Simulation summary

4H-SiC (P63mc), nitrogen on the carbon site (site 1 of 2), 1 out of 16 by PET-OMAD-S (machine-learned potential) => substitution energy -1.4 eV
VPSO7 (P21) by r²SCAN+rVV10 (remark: the magnetic order is undecided) => magnetic moment 0.2 μB per atom
As impurity in Al22Ga14N36 by VASP (PBE+U) => level above the valence edge 0.5771 eV, barrier to hole capture 0.0524 eV, log10 of the hole capture coefficient -6.69 cm³/s
Cs2CuF6 (I4/mmm) by r²SCAN => calculated band gap 0.4 eV
CsGdS4 (P4/nbm) by r²SCAN+rVV10 => magnetic moment 0.0 μB per atom
scheelite-type HfSiO4 by r²SCAN => hole mass in the heaviest direction 9.17 mₑ, holes' distance to the next band at their edge 0.00 eV, electrons' least distance to the next band, among the states near their edge 0.00 eV, holes' least distance to the next band, among the states near their edge 0.00 eV, distance from the electrons' edge to the other spin's 0.00 eV, distance from the holes' edge to the other spin's 0.00 eV
YPtAs (P63/mmc) by r²SCAN+D4 => calculated band gap 0.0 eV
A-site-ordered double perovskite BaSmMn2O6 (P4/mmm) by r²SCAN (remark: 4f levels left out) => calculated band gap 0.0 eV
BeB2O4 (Cmc21) by HSE => calculated least direct gap 9.92 eV
Mg3ZnO4 (Pm-3m), -3% biaxial strain in the (001) plane by PBE0@PBE => calculated smallest direct gap 6.132 eV
ordered Ta0.5Nb0.5Mo (Cmm2) by r²SCAN => lowest optical phonon at the zone centre (negative if imaginary) 97.70 cm⁻¹
CsBr (Pm-3m), lattice fixed to that of CsCl by LDA => bulk modulus 39 GPa; vs measured: unstrained CsBr (CsCl structure, Pm-3m): bulk modulus = 15.9 GPa (298 K, adiabatic)
Tl3PbXeF5 (P4/nmm) by r²SCAN+rVV10 => magnetic moment 0.0 μB per atom
BiSbSe3, 2D form, 2L, θ = 180°, Se atop Se by PBE+D4 => binding energy of the two layers 0.197 J/m²
Al (Fm-3m), at 6 GPa by GGA-PBEsol => density of states within about 0.2 eV of the Fermi level 0.373 states/eV per atom, mean Fermi velocity 14.65 10⁵ m/s, shear modulus (Hill average) 46.90 GPa, Young's modulus (Hill average) 123.1 GPa, elastic constant C11 160.8 GPa, elastic constant C12 83.33 GPa; vs measured: Al (Fm-3m) at ambient pressure: Young's modulus = 69 GPa (bulk), C11 = 106.9 GPa (single crystal, 293 K, ultrasonic), C12 = 60.41 GPa (single crystal, 298 K); Al (fcc, Fm-3m) at ambient pressure: shear modulus = 26 GPa
HgBeO2 (P42/mmc) by r²SCAN+rVV10 => formation energy -1.5 eV per atom